DFT results

GGA-PBEsol run on Mg2Zn2SSe3 in Cm finished: unit cell volume = 373.0 Å³, number of formula units Z = 2
optB88-vdW run on HgHCl in P1 finished: unit cell volume = 133.8 Å³, number of formula units Z = 2
DFT-LDA run on MgGaP in P4/nmm finished: unit cell volume = 112.5 Å³, number of atoms in the cell = 6
r²SCAN run on silicon phosphide in P6_3/mmc finished: unit cell volume (8 atoms) = 172.0 Å³
MACE-MPA-0+D3(BJ) (machine-learned potential) run on LuGa2AlS6 in R3 finished: unit cell volume (hexagonal axes, 30 atoms) = 574.7 Å³
r²SCAN run on HfPtGa in P-62c finished: unit cell volume = 309.6 Å³, number of atoms in the cell = 18
GGA-PBEsol run on MgSnBi2 in P4/mmm finished: unit cell volume (4 atoms) = 108.9 Å³
GGA-PBEsol run on K2MnSe2 in Ibam (remark: not the ground state) finished: unit cell volume = 590.0 Å³, number of formula units Z = 4, volume per atom = 29.50 Å³
r²SCAN run on Ca8RuAg2 in Cm finished: unit cell volume (Z = 2) = 716.3 Å³, volume per atom = 32.56 Å³
r²SCAN run on NbMoSi in Pnma finished: unit cell volume (Z = 4) = 185.9 Å³
SevenNet-l3i5 (machine-learned potential) run on NiSi in Pmmn (remark: doubtful: it relaxed to a cell whose proportions differ from the given one's by over 8%) finished: unit cell volume = 46.65 Å³, number of formula units Z = 2, volume per atom = 11.66 Å³
r²SCAN run on CaPd5P2 in Immm finished: unit cell volume = 262.9 Å³, number of atoms in the cell = 16
r²SCAN run on Sc2Ni2Sn in Cmmm finished: unit cell volume (Z = 2) = 173.2 Å³
GGA-PBE run on MnCoRhGe in F-43m finished: unit cell volume (Z = 4) = 208.3 Å³, volume per atom = 13.02 Å³
r²SCAN run on europium thiosilicate in P2_1/m finished: unit cell volume = 331.5 Å³, number of atoms in the cell = 14
r2SCANh run on kamiokite (Fe2Mo3O8) finished: unit cell volume (26 atoms) = 287.0 Å³, volume per atom = 11.04 Å³
MACE-MPA-0 (machine-learned potential) run on MgPbF6 in P4/mmm finished: unit cell volume = 150.6 Å³, number of formula units Z = 1
SevenNet-0 (machine-learned potential) run on Pt2Ni2CuRu3 in I4mm finished: unit cell volume (16 atoms) = 212.8 Å³, volume per atom = 13.30 Å³
r2SCAN-L run on AgLa in Pm-3m finished: unit cell volume = 55.98 Å³, number of atoms in the cell = 2
r²SCAN run on La2PdGe in P2_1/m finished: unit cell volume (Z = 2) = 215.8 Å³
r2SCAN+rVV10 run on C24H8O6 in P2_1/c finished: unit cell volume = 731.9 Å³, number of formula units Z = 2
r²SCAN run on LiSm2FeO6 in P2_1/c finished: unit cell volume (20 atoms) = 218.0 Å³, volume per atom = 10.90 Å³
MACE-MPA-0 (machine-learned potential) run on CuInSn in P4_2/mmc finished: unit cell volume (Z = 2) = 135.4 Å³, volume per atom = 22.56 Å³
HSE run on Ra2SH2 in I4/mmm finished: unit cell volume (10 atoms) = 249.5 Å³
r2SCAN+rVV10 run on MnGeTe3 in R-3 finished: unit cell volume (hexagonal axes) = 852.3 Å³, number of atoms in the cell = 30, volume per atom = 28.41 Å³
GGA-PBEsol run on chromium diarsenide in P-6m2 finished: unit cell volume = 49.87 Å³, number of formula units Z = 1
GGA-PBEsol run on Fr2TeCl6 in Fm-3m finished: unit cell volume = 1173 Å³, number of formula units Z = 4, volume per atom = 32.59 Å³
r2SCAN+U run on triclinic perovskite bismuth nickelate finished: unit cell volume (Z = 4) = 236.6 Å³
PBE+U run on RbNaCrO3 in Cmcm finished: unit cell volume = 362.4 Å³, number of atoms in the cell = 24
PET-OMAD-S (machine-learned potential) run on Pb7ZnTe8 in Pmmm finished: unit cell volume (Z = 1) = 513.7 Å³, volume per atom = 32.11 Å³
r²SCAN run on K2Cu3Ge5O14 in P-1 finished: unit cell volume = 325.9 Å³, number of atoms in the cell = 24
HSE run on Al7GaP3As4Sb in Pm finished: unit cell volume = 363.3 Å³, number of formula units Z = 1, volume per atom = 22.71 Å³